When CaIn2O2 [P-3m1, trigonal] is calculated with PET-MAD, harmonic, at constant volume, on a structure that the potential relaxed and DFT didn't, the MLIP harmonic CV(298 K) is 114.0 J/(mol K).
We ran DFT (r2SCAN) on MgPd5Pt2 [Pbam, orthorhombic] and found that its E_above_hull is 20 meV per atom, its atomization energy per atom is 4.48 eV atom⁻¹, its D(EF) is 1.21 per eV per atom, its bare electronic specific heat coefficient γ is 22.72 mJ/(mol K²), its calculated density is 13.04 g/cm³ and its SOC-corrected formation energy is -0.283 eV atom⁻¹.
When AgPdSe3 [C2/m, monoclinic] is calculated with DFT (r2SCAN), the E_above_hull is 60 meV per atom, the atomization energy per atom is 3.09 eV atom⁻¹, the D(EF) is 0.35 per eV per atom, the bare electronic specific heat coefficient γ is 4.05 mJ/(mol K²) and the calculated density is 6.84 g/cm³.
When ZrAuZnGa [Pmmm, orthorhombic] is calculated with DFT (r2SCAN), the E_above_hull is 66 meV per atom, the atomization energy per atom is 3.83 eV atom⁻¹, the D(EF) is 0.44 per eV per atom, the bare electronic specific heat coefficient γ is 4.12 mJ/(mol K²), the calculated density is 10.17 g/cm³ and the SOC-corrected formation energy is -0.486 eV atom⁻¹.